When a dilute Pt solute in Ru is calculated with r²SCAN (remark: it replaces Ru), the heat of solution from its element is 0.00 eV, the heat of solution at saturation is 0.07 eV, the change of volume is 1.6 Å³ per solute atom and the strongest binding with a neighbouring vacancy is 0.25 eV.

We ran r²SCAN on a dilute Ge solute in ScSbSe (P4/nmm) (remark: it replaces Se; with a chemical potential of -1.79 eV for the replaced atom) and found that its heat of solution from its element is 0.25 eV.